1. Cs$_{3}$Sc$_{2}$NpS$_{6}$ (C2/m, #12): r2SCAN+rVV10 E$_{hull}$ 14 meV/atom, cohesive energy E$_{c}$ 4.82 eV/atom, calculated density 4.69 g/cm3
2. C$_{15}$H$_{9}$NO$_{2}$ (P-1, #2): r2SCAN+rVV10 E$_{hull}$ 269 meV/atom, cohesive energy E$_{c}$ 5.50 eV/atom, calculated density 1.54 g/cm3
3. KMgP$_{3}$O$_{9}$ (R3, #146): r2SCAN E$_{hull}$ 0.0 meV/atom, cohesive energy E$_{c}$ 5.29 eV/atom, calculated density 2.38 g/cm3
4. PbTe (P6$_{3}$/mmc, #194): r2SCAN+rVV10 E$_{hull}$ 171 meV/atom, cohesive energy E$_{c}$ 3.12 eV/atom, calculated density 6.58 g/cm3, spin-orbit-corrected formation energy per atom -0.238 eV/atom [measured: PbTe (Fm-3m): cohesive energy 465 kJ/mol, or 2.41 eV per atom (heats of formation), formation enthalpy -70.7 kJ/mol (298 K); PbTe (NaCl-type, Fm-3m): density 8.219 g/cm³]
5. Ga$_{2}$PoSe$_{2}$ (I4$_{1}$md, #109): r2SCAN+rVV10 E$_{hull}$ 0.0 meV/atom, cohesive energy E$_{c}$ 3.33 eV/atom, calculated density 5.86 g/cm3, spin-orbit-corrected formation energy per atom -0.519 eV/atom
6. NiCoPuO$_{6}$ (P-31c, #163): r2SCAN+U E$_{hull}$ 168 meV/atom, calculated density 7.88 g/cm3
7. BaCeO$_{3}$ (Pnma, #62): r2SCAN E$_{hull}$ 0.0 meV/atom, cohesive energy E$_{c}$ 6.33 eV/atom, calculated density 6.30 g/cm3 [measured: density 6.355 g/cm³ (perovskite type, X-ray cell volume)]
8. Ca$_{2}$Cu$_{3}$O$_{5}$ (Immm, #71): r2SCAN E$_{hull}$ 62 meV/atom, cohesive energy E$_{c}$ 4.71 eV/atom, calculated density 5.20 g/cm3